YCoRu2Ga4 (space group #166) was studied in DFT-r2SCAN, where its Y 4d contribution to N(E_F) in states per eV per Y atom equals 0.61, its Co 3d contribution to N(E_F) in states per eV per Co atom equals 0.68, its Ru 4d contribution to N(E_F) in states per eV per Ru atom equals 0.79, its Ga 4s contribution to N(E_F) in states per eV per Ga atom equals 0.030 and its Ga 4p contribution to N(E_F) in states per eV per Ga atom equals 0.20.

Ca2NiPt3As4 (space group #115) was studied in DFT-r2SCAN, where its Ca 3d contribution to N(E_F) in states per eV per Ca atom equals 0.28, its Ni 3d contribution to N(E_F) in states per eV per Ni atom equals 1.12, its Pt 5d contribution to N(E_F) in states per eV per Pt atom equals 0.36, its As 4s contribution to N(E_F) in states per eV per As atom equals 0.058 and its As 4p contribution to N(E_F) in states per eV per As atom equals 0.43.

Fe4Ir (space group I4/m) was studied in DFT-r2SCAN, where its Fe 3d contribution to N(E_F) in states per eV per Fe atom equals 0.37 and its Ir 5d contribution to N(E_F) in states per eV per Ir atom equals 0.37.

Within DFT-r2SCAN, TaNbMnB4 (space group #44) is found to have a Ta 5d contribution to N(E_F) in states per eV per Ta atom of 0.43, a Nb 4d contribution to N(E_F) in states per eV per Nb atom of 0.41, a Mn 3d contribution to N(E_F) in states per eV per Mn atom of 0.54 and a B 2p contribution to N(E_F) in states per eV per B atom of 0.062.

AgPd2Se4 (space group Fd-3m) was studied in DFT-r2SCAN, where its Ag 4d contribution to N(E_F) in states per eV per Ag atom equals 0.087, its Pd 4d contribution to N(E_F) in states per eV per Pd atom equals 0.60 and its Se 4p contribution to N(E_F) in states per eV per Se atom equals 0.53.

LaScAu4Al2 (space group R-3m) was studied in DFT-r2SCAN, where its La 5d contribution to N(E_F) in states per eV per La atom equals 0.94, its La 4f contribution to N(E_F) in states per eV per La atom equals 0.090, its Sc 3d contribution to N(E_F) in states per eV per Sc atom equals 0.72, its Au 5d contribution to N(E_F) in states per eV per Au atom equals 0.094 and its Al 3p contribution to N(E_F) in states per eV per Al atom equals 0.51.

Within DFT-r2SCAN, MgNiAu2 (space group #123) is found to have a Ni 3d contribution to N(E_F) in states per eV per Ni atom of 0.34 and an Au 5d contribution to N(E_F) in states per eV per Au atom of 0.056.

Sc4CuS2 (space group #63) was studied in DFT-r2SCAN, where its Sc 3d contribution to N(E_F) in states per eV per Sc atom equals 0.60, its Cu 3d contribution to N(E_F) in states per eV per Cu atom equals 0.085 and its S 3p contribution to N(E_F) in states per eV per S atom equals 0.035.